B-Ta2O5 [C2/c], Ta 4f core level, reference: tantalum, in space group 229
functional: r2SCAN
binding energy E_B (E_VBM = 0): 23.54 eV
binding energy shift ΔE_B: 1.94 eV
initial-state CLS: 0.17 eV
core-level shift due to final-state effects: 1.77 eV

Mo2SbP [Pmn21, No. 31]
functional: PBEsol
Θ_D (elastic): 386.2 K